Computed values

* AlCrSe3 [Cmc2_1]: rVV10 cell volume 460.9 Å³, number of formula units Z 4
* NiCoPt [P3m1]: EAM (force field) volume of the unit cell 74.54 Å³, number of atoms in the cell 6
* MnCs3Br5 [I4/mcm]: r2SCAN+U cell volume 1458 Å³, number of formula units Z 4
* Pb3SeTe2 [P3m1]: PET-OMat-S (machine-learned potential) (remark: doubtful: it relaxed to a cell whose proportions differ from the given one's by over 8%) cell volume 264.6 Å³, number of formula units Z 1
* SnSe2 (tin diselenide) [I-42d]: vdW-DF2 (remark: doubtful: it relaxed to a cell whose proportions differ from the given one's by over 8%) volume of the conventional unit cell (12 atoms) 423.4 Å³, volume per atom 35.28 Å³
* Hg4Se3S [Cm]: MACE-MPA-0 (machine-learned potential) unit cell volume 481.1 Å³, number of formula units Z 2
* cubic antiperovskite Ba3NSb [Pm-3m]: DFT (r2SCAN) cell volume (5 atoms) 167.4 Å³, volume per atom 33.47 Å³
* Be2RbF5 [R32]: DFT (r2SCAN) volume of the conventional unit cell (hexagonal axes) 358.8 Å³, number of formula units Z 3
* KAsF6 (potassium hexafluoroarsenate) [R-3]: PET-OMAD-S+D3(BJ) (machine-learned potential) volume of the conventional unit cell (hexagonal axes) 371.6 Å³, number of atoms in the cell 24
* Ti2Na2Sb2O [I4/mmm]: LAK volume of the unit cell (14 atoms) 293.2 Å³
* NaCl-type potassium bromide: DFT (LDA) conventional cell volume (8 atoms) 256.8 Å³
* Ca5GeP2 [P2_1/c]: DFT (r2SCAN) cell volume 838.7 Å³, number of atoms in the cell 32
* Zn2MgO3 [I-4m2]: MACE-MPA-0 (machine-learned potential) unit-cell volume 148.2 Å³, number of atoms in the cell 12
* Al6CuTi [Cmmm]: DFT-PBEsol conventional cell volume 248.8 Å³, number of formula units Z 2, volume per atom 15.55 Å³
* In2O3 [Pbcn]: PET-OMat-S (machine-learned potential) unit cell volume 257.1 Å³, number of atoms in the cell 20, volume per atom 12.86 Å³
* MnRh5Ni2 [I4/mmm]: DFT (r2SCAN) unit cell volume 208.5 Å³, number of formula units Z 2, volume per atom 13.03 Å³